First-principles data

Compound, Space group, Theory, me*[001] [m_0], me* along a [m_0]
Bi3CoO6, Cmc21, r2SCAN+U, 3.0, 9.1